WNb$_7$Ti$_2$Se$_{16}$ (P$\bar{6}$m2), double counting: fixed, bands: pbesol, kelvin: 600 by PBEsol+DMFT at 600 K with a fixed double counting => magnetic ions' share of the states at the poorer edge of the gap by DMFT, taken as 0 if there is no gap or a wide band sets it 0.00 %, electronic heat capacity coefficient by DMFT 159 mJ/(mol K²)
WIrCo2 (Cmcm) by PBEsol+DMFT => electronic heat capacity coefficient γ 13.768 mJ/(mol K²)
NaSr$_3$Be$_3$B$_3$O$_9$F$_4$ (R3m) by r2SCAN => isochoric heat capacity (50 K) 67 J/(mol K), isochoric heat capacity (100 K) 170 J/(mol K), isochoric heat capacity (200 K) 299 J/(mol K), isochoric heat capacity (298 K) 380 J/(mol K), isochoric heat capacity (600 K) 494 J/(mol K), isochoric heat capacity (1000 K) 540 J/(mol K)
Ba2O(O2) (I41/amd) by PET-MAD, harmonic, on a structure that the potential relaxed and DFT didn't => ratio of the lowest phonon gap's upper edge to its lower (1 if there is no gap) by a learned potential 2.53, zero-point energy by a learned potential 41.1 meV per atom, vibrational entropy at 298 K by a learned potential 160.5 J/(mol K)
Fe$_2$GeSi (P4/mmm) by PBEsol+DMFT => electronic heat capacity coefficient γ 1.492 mJ/(mol K²)
PdCu4Zn5 (P4/mmm) by r2SCAN => energy above hull 12 meV/atom, cohesive energy 2.90 eV/atom, states at Fermi level 0.28 per eV per atom, unenhanced Sommerfeld coefficient 6.5 mJ/(mol K²), density 8.95 g/cm³
Zn$_3$Ca$_2$Si (Fmmm) by r2SCAN => energy above hull 40 meV/atom, cohesive energy 2.59 eV/atom, states at Fermi level 0.51 per eV per atom, unenhanced Sommerfeld coefficient 7.26 mJ/(mol K²), density 4.07 g/cm³
Zn$_8$MoTa$_3$ (P3m1) by r2SCAN => energy above hull 0.0 meV/atom, cohesive energy 3.59 eV/atom, states at Fermi level 0.37 per eV per atom, unenhanced Sommerfeld coefficient 10.6 mJ/(mol K²), density 11.24 g/cm³, formation energy with spin-orbit coupling -0.153 eV/atom
MoSnGaO$_6$ (P4$_2$nm) by r2SCAN+U => vibrational entropy (50 K) 5.4 J/(mol K), vibrational entropy (100 K) 29.7 J/(mol K), vibrational entropy (200 K) 92.7 J/(mol K), vibrational entropy (298 K) 151.2 J/(mol K), vibrational entropy (600 K) 282.6 J/(mol K), vibrational entropy (1000 K) 391.5 J/(mol K)
Al$_2$NiCo$_2$Ru (P3m1), pressurized to 2.5 GPa by PBEsol+DMFT => electronic heat capacity coefficient γ 32.580 mJ/(mol K²)
Ir$_3$NiCa$_2$Ge$_4$ (P$\bar{4}$m2) by r2SCAN => energy above hull 69 meV/atom, cohesive energy 5.19 eV/atom, states at Fermi level 0.56 per eV per atom, unenhanced Sommerfeld coefficient 13.1 mJ/(mol K²), density 9.45 g/cm³, formation energy with spin-orbit coupling -0.613 eV/atom
Ni$_2$ZrP$_2$ (I4/mmm), +1% equibiaxial strain in (100), other strain components zero by PBEsol+DMFT => electronic heat capacity coefficient γ 4.930 mJ/(mol K²)
Sc$_4$Ni$_3$Mg (Im$\bar{3}$m) by PBEsol => mean linear thermal expansion coefficient at 300 K 15.76 10⁻⁶/K, mean Grüneisen parameter at 300 K 1.886, heat capacity at constant pressure at 300 K 196.00 J/(mol K), entropy at 298.15 K 274.80 J/(mol K)
Ru$_4$Hf$_5$Sc (P4/mmm) by r2SCAN => energy above hull 54 meV/atom, cohesive energy 6.74 eV/atom, states at Fermi level 0.31 per eV per atom, unenhanced Sommerfeld coefficient 7.3 mJ/(mol K²), density 12.3 g/cm³, formation energy with spin-orbit coupling -0.647 eV/atom
IrRu$_2$ (C2/m) by r2SCAN => energy above hull 5 meV/atom, cohesive energy 6.62 eV/atom, states at Fermi level 0.77 per eV per atom, unenhanced Sommerfeld coefficient 5.49 mJ/(mol K²), density 15.91 g/cm³, formation energy with spin-orbit coupling -0.056 eV/atom
Cu$_2$AgYSr$_2$O$_7$ (Ima2) by r2SCAN+U => energy above hull 66 meV/atom, states at Fermi level 0.12 per eV per atom, unenhanced Sommerfeld coefficient 3.6 mJ/(mol K²), density 5.96 g/cm³
Cr$_3$B$_4$ (Immm) by r2SCAN, harmonic => vibrational entropy at 298 K by r2SCAN 89.6 J/(mol K), highest phonon at Γ without the LO shift by r2SCAN 928 cm⁻¹, most imaginary phonon (negative, or 0 if there is none) by r2SCAN 0 cm⁻¹, lowest optical phonon at Γ (negative if imaginary) by r2SCAN 223 cm⁻¹, mean phonon frequency by r2SCAN 477 cm⁻¹, zero-point energy by r2SCAN 88.7 meV per atom; vs measured: standard entropy 91.8 J/(mol K) (orthorhombic, 298 K)
CaPtB$_2$O$_6$ (R$\bar{3}$) by r2SCAN => isochoric heat capacity (50 K) 17 J/(mol K), isochoric heat capacity (100 K) 55 J/(mol K), isochoric heat capacity (200 K) 115 J/(mol K), isochoric heat capacity (298 K) 154 J/(mol K), isochoric heat capacity (600 K) 210 J/(mol K), isochoric heat capacity (1000 K) 233 J/(mol K)
SnO$_2$ (Fddd) by PBEsol => mean linear thermal expansion coefficient at 300 K 2.628 10⁻⁶/K, mean Grüneisen parameter at 300 K 0.522, heat capacity at constant pressure at 300 K 56.85 J/(mol K), entropy at 298.15 K 58.14 J/(mol K); vs measured: SnO2 (P42/mnm): linear thermal expansion coefficient 3.76 10⁻⁶/K (295 to 923 K), Grüneisen parameter 0.88; SnO2 (cassiterite, P42/mnm): heat capacity 52.59 J/(mol K) (298 K), standard entropy 49.04 J/(mol K) (298 K)
FeCu$_2$SiS$_4$ (I$\bar{4}$2m) by r2SCAN => isochoric heat capacity (50 K) 44.0 J/(mol K), isochoric heat capacity (100 K) 94.4 J/(mol K), isochoric heat capacity (200 K) 152.0 J/(mol K), isochoric heat capacity (298 K) 174.4 J/(mol K), isochoric heat capacity (600 K) 192.8 J/(mol K), isochoric heat capacity (1000 K) 196.8 J/(mol K)
Ga$_4$Cu$_2$VZr (P4mm) by PBEsol+DMFT => electronic heat capacity coefficient γ 14.776 mJ/(mol K²)
TbB$_4$ (P4/mbm) by r2SCAN => energy above hull 0.0 meV/atom, states at Fermi level 0.09 per eV per atom, unenhanced Sommerfeld coefficient 1.10 mJ/(mol K²), density 6.60 g/cm³; vs measured: density 6.55 g/cm³
Rh$_5$NbTi$_4$ (P4/mmm) by r2SCAN => energy above hull 37 meV/atom, cohesive energy 5.98 eV/atom, states at Fermi level 0.66 per eV per atom, unenhanced Sommerfeld coefficient 15.5 mJ/(mol K²), density 8.88 g/cm³
45.7La$_2$O$_3$-26.7Al$_2$O$_3$-27.6TiO$_2$ glass (mol%) by r2SCAN+rVV10 (remark: a learned potential made the glass) => vibrational entropy at 300 K 2.56 k_B per atom, zero-point energy 66.6 meV/atom